Simulation summary

tetragonal In₄RbAs₃S₂ [P4̄m2, tetragonal] | r²SCAN+rVV10 | conventional cell volume 281.1 Å³ | number of formula units Z 1